Q: What does DFT (r2SCAN) give for Ca2MnPt3Ga4 [P-4m2]?
A: The principal EFG component Vzz at the Ca site is 1.71 ×10²¹ V/m², the calcium electric field gradient (EFG) asymmetry parameter is 0.28, the unsigned quadrupole coupling constant (QCC) of Ca is 1.69 MHz, the highest NQR transition frequency for Ca is 0.359 MHz, the principal EFG component Vzz at the Mn site is 2.02 ×10²¹ V/m² and the manganese electric field gradient (EFG) asymmetry parameter is 0.11.

Q: What does r2SCAN+rVV10 give for LaEuTe2 [R-3m]?
A: The principal EFG component Vzz at the La site is -0.31 ×10²¹ V/m², the lanthanum electric field gradient (EFG) asymmetry parameter is 0.00, the unsigned quadrupole coupling constant (QCC) of La is 1.55 MHz, the highest NQR transition frequency for La is 0.332 MHz, the principal EFG component Vzz at the Eu site is 0.07 ×10²¹ V/m² and the europium electric field gradient (EFG) asymmetry parameter is 0.00.

Q: What does DFT (r2SCAN) give for CaScO(AsO4) [C2/c]?
A: The principal EFG component Vzz at the Ca site is -5.62 ×10²¹ V/m², the calcium electric field gradient (EFG) asymmetry parameter is 0.94, the unsigned quadrupole coupling constant (QCC) of Ca is 5.55 MHz, the highest NQR transition frequency for Ca is 1.08 MHz, the principal EFG component Vzz at the Sc site is -11.6 ×10²¹ V/m² and the scandium electric field gradient (EFG) asymmetry parameter is 0.12.

Task: estimate the r2SCAN+rVV10 result for SrGa2Te4 [Cccm].
Answer: principal EFG component Vzz at the Sr site 1.88 ×10²¹ V/m², strontium electric field gradient (EFG) asymmetry parameter 0.61, unsigned quadrupole coupling constant (QCC) of Sr 13.8 MHz, highest NQR transition frequency for Sr 2.24 MHz, principal EFG component Vzz at the Ga site -0.91 ×10²¹ V/m² and gallium electric field gradient (EFG) asymmetry parameter 0.62